First-principles data

Li8Co5Fe3O16 (P2/m) | r2SCAN+U | theoretical density: 4.72 g/cm^3
type-I clathrate Sn (#223) | r²SCAN | distance between nearest tin atoms: 2.82 Å
BaSc$_{2}$S$_{4}$ (#63) | r²SCAN | elastic stiffness C11: 132 GPa | elastic stiffness C12: 44.2 GPa | elastic stiffness C13: 41.0 GPa | elastic stiffness C22: 108 GPa | elastic stiffness C23: 58.1 GPa | elastic stiffness C33: 115 GPa
CaMg$_{2}$In (#216) | r²SCAN (remark: metallic, and in good metals electrons carry most of the heat) | ratio of bulk to shear moduli (K/G): 1.63 | longitudinal wave velocity: 4.54 km/s | shear wave velocity: 2.64 km/s | Debye-averaged speed of sound: 2.93 km/s | characteristic Debye temperature Θ: 299 K | κ$_{min}$: 0.64 W/m·K
Ca$_{3}$Ta$_{2}$O$_{8}$ (#12), in the unit cell of Ca$_{3}$V$_{2}$O$_{8}$ | GGA-PBEsol | frequency of the lowest Γ-point optical mode (negative values denote imaginary frequencies): -102.3 1/cm | average high-frequency dielectric constant: 3.902 | long-wavelength index of refraction (isotropic average): 1.975
La$_{2}$PtO$_{4}$ (#64), n-type conduction | r2SCAN + SOC (remark: The undoped crystal's own electrons and holes change the coefficient by 10 μV/K or more up to 10¹⁸ per cm³ at 600 K and up to 10¹⁹ at 900 K, and the second set's often at heavier doping and lower temperature too. Those values hang on the gap, and on giving electrons and holes the same relaxation time. r2SCAN usually makes a gap too narrow. HSE06 gives these bands a gap of 1.76 eV) | 300 K Seebeck coefficient when doped to 1e+18 carriers per cubic centimeter: -666 μV K⁻¹ | 300 K Seebeck coefficient when doped to 1e+19 carriers per cubic centimeter: -467 μV K⁻¹ | 300 K Seebeck coefficient when doped to 1e+20 carriers per cubic centimeter: -267 μV K⁻¹ | 300 K Seebeck coefficient when doped to 1e+21 carriers per cubic centimeter: -62 μV K⁻¹
Ti$_{5}$Mn$_{4}$Rh (#123) | r²SCAN | average QTAIM charge of Ti: 1.18 e | average QTAIM charge of Mn: -1.12 e | average QTAIM charge of Rh: -1.46 e
Cs$_{3}$Mg$_{2}$PaS$_{6}$ (#12) | r2SCAN+rVV10 | occupied S 3p band centre relative to the VBM: -1.24 eV
Tl$_{2}$O$_{2}$BrCl (#25) | r2SCAN+rVV10 | E$_{hull}$: 1 meV atom⁻¹ | cohesive energy (E$_{coh}$): 3.01 eV atom⁻¹ | theoretical density: 7.03 g/cm^3 | formation energy per atom including spin-orbit coupling: -0.778 eV atom⁻¹
Sr$_{2}$NpO$_{4}$ (#55) | r2SCAN+U | E$_{hull}$: 0.0 meV atom⁻¹ | theoretical density: 6.91 g/cm^3
Ta5Co (Cmmm) | r²SCAN | 400–700 nm absorption cross section per volume of a sphere in water in the small-particle limit: 14 μm²/μm³ | 700–1350 nm absorption cross section per volume of a sphere in water in the small-particle limit: 4.2 μm²/μm³
YAG (Y3Al5O12) (Ia-3d), Cu on Y's site | HSE06 | ZPL position for hole capture by a center of charge -2: 3.99 eV | relaxation energy E$_{rel}$ (hole capture, initial charge -2): 1.38 eV | mean phonon energy of the q → q + 1 hole-capture transition with q = -2: 59 meV | lower-bound estimate of the Huang–Rhys parameter S for hole trapping in charge state -2: 23.4 | classical barrier for nonradiative hole capture in charge state -2: 1.24 eV | emission peak energy for radiative hole capture in charge state -2: 2.61 eV
Ag2ZnSiS4 (Pc) | r²SCAN | highest phonon frequency ω$_{max}$: 534 1/cm | ω$_{LO}$,max at Γ: 534 1/cm | phonon band center: 216 1/cm | T$_{D}$ derived from the average phonon frequency: 414 K | width of the largest phonon bandgap: 85 1/cm | zero-point energy correction: 40.1 meV atom⁻¹
RbPbBr$_{3}$ (#63) | r2SCAN+rVV10 shifted to the HSE06 gap | RI at 589 nm (along a): 2.09 | refractive index along the b axis at 589 nm: 2.05 | c-axis refractive index at 589 nm: 2.14
Zn$_{3}$FeInO$_{6}$ (#160) | r2SCAN+U | hole eff. mass (ab plane): 1.6 m_e
VNiSi (#194) | r²SCAN | a-axis lattice constant: 3.967 Å | cell parameter along the c axis: 5.199 Å | theoretical density: 6.456 g/cm^3 | ⟨d$_{NN}$⟩: 2.393 Å | average distance between Ni and its 3 nearest neighbours: 2.290 Å
Ca$_{2}$BN$_{2}$H (#62), at T = 600 K | r²SCAN | frequency ω at which the normalized cumulative κ$_{L}$ of 100 nm grains reaches 50%: 98 1/cm | frequency ω at which the normalized cumulative κ$_{L}$ of 100 nm grains reaches 90%: 225 1/cm
Fe9Co7 (Pm-3m) | r2SCAN+rVV10 | largest atomic magnetic moment: 3.03 μ_B | magnetization: 2.49 T | abs(P(E$_{F}$)): 24 % | energy advantage of parallel spin alignment over the best alternative arrangement: 115 meV per magnetic atom
NdN (#225), n-type conduction | r2SCAN + SOC (remark: The undoped crystal's own electrons and holes change the coefficient by 10 μV/K or more up to 10¹⁸ per cm³ at 300 K, up to 10¹⁹ at 600 K and up to 10²⁰ at 900 K, and the second set's often at heavier doping and lower temperature too. Those values hang on the gap, and on giving electrons and holes the same relaxation time. r2SCAN usually makes a gap too narrow. In the DFT code and without spin-orbit coupling, HSE06 gives these bands a gap of 0.58 eV) | 900 K Seebeck coefficient when doped to 1e+18 carriers per cubic centimeter: -36 μV K⁻¹ | 900 K Seebeck coefficient when doped to 1e+19 carriers per cubic centimeter: -50 μV K⁻¹ | 900 K Seebeck coefficient when doped to 1e+20 carriers per cubic centimeter: -118 μV K⁻¹
Cs2RbAmF6 (R-3m) | r²SCAN | ΔE to next VB (same spin): 0.00 eV
alpha-Hf | r²SCAN | total DOS at the Fermi energy calculated with SOC: 0.64 per eV per atom | cohesive energy with SOC: 6.02 eV atom⁻¹ [lab value: cohesive energy 612.7 kJ/mol, or 6.35 eV per atom]
C$_{18}$H$_{16}$Cl$_{2}$N$_{2}$O$_{10}$ (#2) | r2SCAN+rVV10 | NN H–O separation: 1.01 Å | NN C–H separation: 1.08 Å | NN O–N separation: 1.22 Å | NN C–O separation: 1.23 Å | distance between nearest carbon atoms: 1.38 Å | NN C–Cl separation: 1.73 Å
AuAlSe2 (P42/m) | HSE06 | computed bandgap energy: 3.40 eV
Zn(NO$_{3}$)$_{2}$ (#148) | r²SCAN | elastic stiffness C11: 70.0 GPa | elastic stiffness C12: 29.9 GPa | elastic stiffness C13: 28.0 GPa | elastic stiffness C33: 94.1 GPa | elastic stiffness C44: 13.9 GPa | elastic stiffness C14: -4.3 GPa
Ag$_{5}$Se (#65) | r²SCAN | bare Drude plasma energy: 4.87 eV | minimum unscreened ħω_p over polarizations: 4.33 eV | position of the lowest plasmon resonance: 10.65 eV | localised surface plasmon Q factor (−ε$_{1}$/ε$_{2}$) for 633 nm light: 0.10 | solar absorptivity of the opaque material: 45 % | VLT (10 nm film): 30 %
Cu3AsSe3S (Cm), at 300 K | r²SCAN | frequency ω at which the normalized cumulative κ$_{L}$ of 100 nm grains reaches 50%: 44 1/cm | frequency ω at which the normalized cumulative κ$_{L}$ of 100 nm grains reaches 90%: 94 1/cm
FeRhAl2 (P4/mmm) | the RPA on formation and cohesion (on r2SCAN's orbitals) | energy of formation from the elements within the RPA: -0.64 eV atom⁻¹ | RPA cohesive energy: 4.72 eV atom⁻¹
SrAu$_{4}$Zn (#12) | r²SCAN | reflectivity (450 nm): 59 % | reflectivity (550 nm): 72 % | reflectivity (633 nm): 72 % | reflectivity (650 nm): 73 %
Cs$_{2}$CeAsS$_{3}$Cl$_{2}$ (#62) | r2SCAN+rVV10 | net magnetic moment μ: 0.11 μ_B/atom
K3LiIrO4 (C2/c) | r²SCAN | net magnetic moment μ: 0.00 μ_B/atom
Zr3Al2 (P42/mnm) | r²SCAN | cell volume per atom: 20.5 Å3/atom
CaLaPd$_{2}$As$_{2}$ (#164) | GGA-PBEsol (remark: without LO-TO splitting) | ω$_{max}$(Γ): 229 1/cm